HSE06 gives KTl2TiCl6 [P-1] a largest sphere-integrated Ti moment magnitude of 0.82 Bohr magnetons. HSE06 gives Rb2Ni2TeO6 [C2/m] a largest sphere-integrated Ni moment magnitude of 1.72 Bohr magnetons. HSE06 gives La2ZnFeO6 [R-3] a largest sphere-integrated Fe moment magnitude of 3.62 Bohr magnetons. HSE06 predicts that K₂FeSnCl₆ [P1̄] has a largest sphere-integrated Fe moment magnitude of 3.59 Bohr magnetons. HSE06 predicts that NaNiHP₂O₇ [P1̄] has a largest sphere-integrated Ni moment magnitude of 1.75 Bohr magnetons. HSE06 gives CaZn3V4O12 [P-1] a largest sphere-integrated V moment magnitude of 0.82 Bohr magnetons. HSE06 gives Yb₂Co(SO₄)₂(TeO₃)₂ [P1̄] a largest sphere-integrated Co moment magnitude of 2.62 Bohr magnetons and a largest sphere-integrated Yb moment magnitude of 0.99 Bohr magnetons. HSE06 gives CsKFe₂Br₈ [P1̄] a largest sphere-integrated Fe moment magnitude of 3.93 Bohr magnetons and a largest sphere-integrated Br moment magnitude of 0.14 Bohr magnetons. HSE06 predicts that KCrUO₆ [P2₁/c] has a largest sphere-integrated Cr moment magnitude of 0.81 Bohr magnetons and a largest sphere-integrated O moment magnitude of 0.12 Bohr magnetons. HSE06 gives AgCuPO₄ [P2₁/c] a largest sphere-integrated Cu moment magnitude of 0.78 Bohr magnetons. HSE06 predicts that Ca₆MoO₈ [I4/mmm] has a largest sphere-integrated Mo moment magnitude of 1.10 Bohr magnetons. HSE06 gives RbCuICl6 [C2] a largest sphere-integrated Cu moment magnitude of 0.63 Bohr magnetons. HSE06 gives Na₄ZnMnO₆ [C2] a largest sphere-integrated Mn moment magnitude of 2.58 Bohr magnetons, a largest sphere-integrated O moment magnitude of 0.41 Bohr magnetons and a largest sphere-integrated Zn moment magnitude of 0.15 Bohr magnetons. HSE06 predicts that Mg₂InMoO₆ [P1] has a largest sphere-integrated Mo moment magnitude of 0.49 Bohr magnetons. HSE06 gives LaMgOsO₆ [P312] a largest sphere-integrated Os moment magnitude of 0.44 Bohr magnetons. HSE06 gives Ca₄MgNi₃Si₈O₂₄ [C2] a largest sphere-integrated Ni moment magnitude of 1.74 Bohr magnetons. HSE06 predicts that Fe₃OF₅ [C2/m] has a largest sphere-integrated Fe moment magnitude of 3.97 Bohr magnetons and a largest sphere-integrated O moment magnitude of 0.28 Bohr magnetons. HSE06 gives NiSb₂F₁₂ [P1̄] a largest sphere-integrated Ni moment magnitude of 1.78 Bohr magnetons. HSE06 predicts that Ce₂AgP₂N [C2/m] has a largest sphere-integrated Ce moment magnitude of 0.93 Bohr magnetons. HSE06 gives NiCo₂O₆ [Cmce] a largest sphere-integrated Co moment magnitude of 1.01 Bohr magnetons. HSE06 predicts that KV6O11 [P21] has a largest sphere-integrated V moment magnitude of 1.49 Bohr magnetons. HSE06 gives NiCo₂RhO₆ [R3] a largest sphere-integrated Co moment magnitude of 2.39 Bohr magnetons, a largest sphere-integrated Ni moment magnitude of 1.58 Bohr magnetons and a largest sphere-integrated Rh moment magnitude of 0.73 Bohr magnetons. HSE06 predicts that Na₂IrBr₆ [P3̄1m] has a largest sphere-integrated Ir moment magnitude of 0.63 Bohr magnetons. HSE06 gives PbMnO₃ [P2/c] a largest sphere-integrated Mn moment magnitude of 2.83 Bohr magnetons.